DFT results

According to r2SCAN meta-GGA, SrLu2O7B2 (Amm2, No. 38) has a cell volume of 308.9 Å³ and a number of atoms in the cell of 24.
At the mBEEF level, AlIn8 (I4/mmm, No. 139) shows a cell volume (Z = 2) of 447.6 Å³.
According to DFT (PBEsol), Cu4Pt2Ni (R3m, No. 160) has a cell volume (hexagonal axes, 21 atoms) of 263.7 Å³.
At the HSE06 hybrid DFT level, δ-PbCsI3 shows a cell volume of 942.0 Å³, a number of formula units Z of 4 and a volume per atom of 47.10 Å³.
At the SevenNet-l3i5 (machine-learned potential) level, CoW (R-3m, No. 166) shows a cell volume (hexagonal axes, 6 atoms) of 80.67 Å³.
According to MACE-MPA-0 (machine-learned potential), ZnIr3 (P-6m2, No. 187) has a cell volume (4 atoms) of 57.50 Å³.
According to PET-OMat-S (machine-learned potential), MnPt2Fe (P4/mmm, No. 123) (remark: not the ground state) has a cell volume (Z = 1) of 51.71 Å³.
According to rev-vdW-DF2, Bi2MnTe4 (R-3m) has a cell volume (hexagonal axes) of 663.4 Å³ and a number of atoms in the cell of 21.
At the r2SCAN meta-GGA level, ZnNiY2 (Amm2, No. 38) shows a cell volume of 174.1 Å³ and a number of formula units Z of 2.
At the DFT-LDA level, Ga4Se3S5 (P1) shows a cell volume of 257.0 Å³, a number of atoms in the cell of 12 and a volume per atom of 21.42 Å³.
At the r2SCAN meta-GGA level, Ga2Pt2CaSr (P-3m1, No. 164) shows a cell volume (6 atoms) of 134.6 Å³ and a volume per atom of 22.44 Å³.
According to r2SCAN meta-GGA, ZrPbF8 (Pc, No. 7) has a cell volume (Z = 2) of 246.2 Å³ and a volume per atom of 12.31 Å³.